First-principles data

[r2SCAN+rVV10] KLiB2Br8 (R-3): electrons per atom (filled shells, K 3p) = 6.0, band centre from the valence band top (filled shells, K 3p) = -12.23 eV, electrons per atom (filled shells, B 2p) = 2.2, electrons per atom (filled shells, Br 4p) = 5.3, band centre from the valence band top (filled shells, Br 4p) = -1.67 eV
[r2SCAN with HSE06's shift] amorphous Ge32Sb15Te53 (remark: a learned potential made the glass; this method failed a lab check: Tauc gap, between like materials): theoretical Tauc gap = 0.485 eV
[r2SCAN] Ca2AgAl2 (C2/m, No. 12): energy of formation = -0.28 eV/atom
[vdW-DF3-opt1] 4H-ZnS, shear strain of +6.75% between the [1-100] and [11-20] directions: energy relative to the unstrained cell = 9.068 meV/atom, shear stress = 2.207 GPa